Simulation summary

Calculations on BaSr2GaS4Cl (space group I4/mcm, no. 140) with hybrid DFT (HSE06) yield a calculated E_g^dir of 4.11 eV.

Calculations on PtICl (space group Pc) with hybrid DFT (HSE06) yield a calculated E_g^dir of 2.21 eV.

Calculations on gadolinium chloride (Gd2Cl3) (space group C2/m, no. 12) with DFT (r2SCAN) yield a calculated E_g^dir of 0.80 eV. Experimentally, it has a band gap of 0.85 eV (from slope of log resistivity vs 1/T, resistivity versus temperature).

With hybrid DFT (HSE06), we obtain for cesium cadmium fluoride (Cs3Cd2F7) (space group P21/m, no. 11) a calculated E_g^dir of 6.32 eV.

With hybrid DFT (HSE06), we obtain for NbICl3 (space group Imm2) a calculated E_g^dir of 0.78 eV.

Calculations on Cs2PdCl4 (space group P4/mmm) with hybrid DFT (HSE06) yield a calculated E_g^dir of 3.36 eV.

Calculations on lithium lanthanum rhodium oxide (LiLaRhO4) (space group I4/mcm, no. 140) with DFT (r2SCAN) yield a calculated E_g^dir of 0.70 eV.

Calculations on rubidium radium niobium oxide (RbRa2Nb3O10) (space group P4/mmm, no. 123) with hybrid DFT (HSE06) yield a calculated E_g^dir of 3.34 eV, a calculated band-gap energy (incl. SOC) of 2.78 eV, a density ρ of 6.40 g/cm³ and an energy relative to the most stable decomposition products of 14 meV/atom.

With DFT (r2SCAN), we obtain for BaPb2V2O8 (space group R-3m) a calculated E_g^dir of 3.72 eV.

Calculations on barium calcium iridium hydride (BaCaIrH5) (space group C2/m, no. 12) with hybrid DFT (HSE06) yield a calculated E_g^dir of 1.00 eV.

With hybrid DFT (HSE06), we obtain for lithium yttrium bromide (Li3YBr6) (space group C2, no. 5) a calculated E_g^dir of 5.40 eV.

With r2SCAN+U+rVV10, we obtain for Rb2MoCl4 (space group P4/mmm) a calculated E_g^dir of 3.63 eV.

With hybrid DFT (HSE06), we obtain for AlPS4 (space group P-42c, no. 112) a calculated E_g^dir of 3.94 eV.

Calculations on C2NS2 (space group P2/c) with r2SCAN+D4 yield a calculated E_g^dir of 2.34 eV.

With hybrid DFT (HSE06), we obtain for cesium gold phosphide (Cs2AuP) (space group Cmcm, no. 63) a calculated E_g^dir of 1.43 eV.

With hybrid DFT (HSE06), we obtain for TiOsS2I2 (space group Imm2) a calculated E_g^dir of 1.31 eV.